Calculated properties

Calculations on the W3B (100) surface (Cmcm) (W3B termination above W3B) with r2SCAN meta-GGA yield an outward displacement of the outermost B atoms relative to the slab centre of -0.09 Å.
With r²SCAN+rVV10, we obtain for Cs2Ni3Se4 (Fmmm) an electron m* (∥ a) of 0.73 m_e, a b-axis electron effective mass of 1.6 m_e and an electron effective mass along the c axis of 2.2 m_e.
Calculations on NH4Cl (P-43m) with AM05 yield a computed electronic band gap of 5.08 eV.
With HSE06 hybrid DFT, we obtain for the AgCuIn2Te2Se2 (110) surface (C2) (Ag termination above Se, from the bulk band edges) a valence band maximum below the vacuum level of 5.40 eV.
With r2SCAN meta-GGA, we obtain for Al3C (R-3m) a closest Al–C contact distance of 2.05 Å and a smallest aluminum–aluminum separation d_min of 2.73 Å.
Calculations on PdGeIrO6 (P-31c) with r2SCAN meta-GGA yield an average Bader volume of Pd of 12.3 Å³, an average Bader volume of Ge of 6.0 Å³, an average Bader volume of Ir of 11.2 Å³ and an average Bader volume of O of 10.6 Å³.
Calculations on CoIr (Pnma) with r2SCAN meta-GGA yield a size of the spin moment per cobalt atom with spin-orbit interaction included of 1.90 Bohr magnetons, a size of the spin moment per iridium atom with spin-orbit interaction included of 0.29 Bohr magnetons and a spin contribution to the total magnetic moment with SOC of 2.05 μB per formula unit.
With r²SCAN, against HSE06's band edges, we obtain for substitutional Rh on the Zn site in Zn3TeS2 (Cc) a donor level below the CBM of 1.78 eV, an acceptor ionization energy ΔE_A from the valence band edge of 1.53 eV and a depth of the deepest CTL from the closest band edge of 1.05 eV.
With r²SCAN+rVV10, we obtain for C14H10ClN3O3S (P-1) an electron band mass of 7.20 m_e.
Calculations on Bi2CuFeO6 (R3) with r²SCAN+U yield a maximum atomic magnetic moment μ_max of 3.77 Bohr magnetons, a saturation magnetization of 0.29 T and an energy of the lowest non-ferromagnetic order relative to the ferromagnetic state of -198 meV per magnetic atom.
With r²SCAN+rVV10, we obtain for Ba2S3 (I41md) a per-axis rms displacement of Ba atoms from equilibrium at 298 K of 0.122 Å and a per-axis rms displacement of S atoms from equilibrium at 298 K of 0.133 Å.
When Bi2Mo2O9 (P21/c) is measured, the band gap is 3.1 eV. With r²SCAN0, we obtain for Bi2Mo2O9 (P21/c) a computed minimum direct energy gap of 4.94 eV.
With HSE06 hybrid DFT, we obtain for substitutional Ca on the Lu site in Fr3Lu(PO4)2 (P-3m1) (remark: further charges may be stable) an ε(0/1-) − E_v of 0.61 eV and an E_c − ε(0/1-) of 5.47 eV.
Calculations on Sr2Al3Ge (R-3m) with r2SCAN meta-GGA yield a DOS(E_F) of 0.41 per eV per atom.
With r2SCAN meta-GGA, we obtain for the La2GdO3 (0001) surface (P-3m1) a surface formation energy of 0.98 J m⁻².
With r2SCAN meta-GGA, we obtain for HfTa2Ga (Cmcm) an unscreened Drude plasma energy of 4.30 eV, a minimum unscreened plasma energy over polarizations of 2.83 eV, a lowest plasmon frequency of 19.27 eV, a −ε′/ε″ (633 nm) of 0.22, a percentage of solar radiation absorbed by an opaque slab of 40 % and a light transmittance τ_v of a 10 nm layer of 28 %.
With r²SCAN+rVV10, we obtain for a small electron polaron in Sr4SbAsO (I4mm) (remark: no self-trapped carrier was found) an E_trap of 0.00 eV.
Calculations on TiIr (P4/mmm) with r2SCAN meta-GGA yield a bulk elastic modulus of 246 GPa.
Calculations on Na2TaPN4 (I-4) with HSE06 hybrid DFT yield a computed electronic band gap of 4.10 eV.
Calculations on the (110) surface of ZrNiGa2 (I4mm) (ending in half a plane of Ni2Ga4 over Zr) with r2SCAN meta-GGA yield a mean in-plane tensile surface stress of 2.2 N/m.
With DFT-LDA, we obtain for Ta2NbWS8 (P-6m2) an electronic density of states near the Fermi level (within about 0.4 eV) of 0.508 states/eV per atom.
Calculations on a cubic BaSe(100)/chalcopyrite MgGeP2(110) junction with r²SCAN+rVV10 yield a work of interfacial separation of 0.476 J m⁻², a minimum atom–atom distance between film and substrate of 2.61 Å and an interface dipole barrier of -1.36 eV.
With r²SCAN + spin-orbit coupling, we obtain for electrons in Ba2LaAg5Se6 (C2/m) a thermoelectric power at 600 K and a carrier density of 1e+18 cm⁻³ of -575 μV/K, a thermoelectric power at 600 K and a carrier density of 1e+19 cm⁻³ of -377 μV/K, a thermoelectric power at 600 K and a carrier density of 1e+20 cm⁻³ of -183 μV/K and a thermoelectric power at 600 K and a carrier density of 1e+21 cm⁻³ of -42 μV/K.
With r²SCAN with HSE06 band edges, we obtain for a native Si interstitial in olivine-type Mg2SiSe4 (remark: further charges may be stable) an ε(4+/2+) − E_v of 0.54 eV, an E_c − ε(4+/2+) of 2.52 eV, an ε(2+/0) − E_v of 1.34 eV, an E_c − ε(2+/0) of 1.72 eV, an ε(0/2-) − E_v of 2.29 eV and an E_c − ε(0/2-) of 0.77 eV.